r2SCAN gives monoclinic intermetallic Sr4Pt2Al3 (C2/m) a C46 of -9.1 GPa. r2SCAN predicts that cubic MgCoRhGe (magnesium cobalt rhodium germanide) (F-43m) has a C11 of 219 GPa, a C12 of 113 GPa and a C44 of 85.7 GPa. r2SCAN predicts that SrMnRhP2 (I-4m2) has a C11 of 156 GPa, a C12 of 42.8 GPa, a C13 of 51.7 GPa, a C33 of 90.0 GPa, a C44 of 32.6 GPa and a C66 of 54.4 GPa. r2SCAN+rVV10 gives monoclinic C8H14CuN4O6 (P21) a C44 of 6.6 GPa, a C55 of 20.9 GPa, a C66 of 5.7 GPa, a C15 of -13.2 GPa, a C25 of -1.9 GPa and a C35 of -14.6 GPa. r2SCAN+rVV10 gives rhombohedral AgSn2TeS3 (R-3m) a C11 of 106 GPa, a C12 of 49.7 GPa, a C13 of 28.7 GPa, a C33 of 51.7 GPa, a C44 of 8.7 GPa and a C14 of 2.2 GPa. r2SCAN predicts that triclinic intermetallic Ti4Ta2Mo (P-1) has a C11 of 226 GPa, a C12 of 109 GPa, a C13 of 97.0 GPa, a C22 of 215 GPa, a C23 of 126 GPa and a C33 of 225 GPa. r2SCAN gives monoclinic Ni2MnSe4 (nickel manganese selenide) (C2/m) a C46 of -2.9 GPa. r2SCAN gives cubic intermetallic TiPdZnAl (F-43m) a C11 of 161 GPa, a C12 of 139 GPa and a C44 of 87.0 GPa. r2SCAN+U gives triclinic AgMnPO4 (P-1) a C45 of -4.0 GPa, a C46 of -2.8 GPa and a C56 of 1.7 GPa. r2SCAN gives orthorhombic Zr3NiPt2ZnAl2 (Amm2) a C44 of 71.4 GPa, a C55 of 93.0 GPa and a C66 of 94.0 GPa. r2SCAN predicts that HfPd4Pt3 (Immm) has a C11 of 284 GPa, a C12 of 170 GPa, a C13 of 178 GPa, a C22 of 282 GPa, a C23 of 175 GPa and a C33 of 275 GPa. r2SCAN predicts that rhombohedral intermetallic Nb2V3Ni (R-3m) has a C11 of 293 GPa, a C12 of 153 GPa, a C13 of 142 GPa, a C33 of 360 GPa, a C44 of 69.4 GPa and a C14 of 0.6 GPa.